First-principles data

| compound | space group | functional | total magnetic moment per formula unit [μB] |
|---|---|---|---|
| BaCS3 | Pnma | GGA-PBE | 0.00 |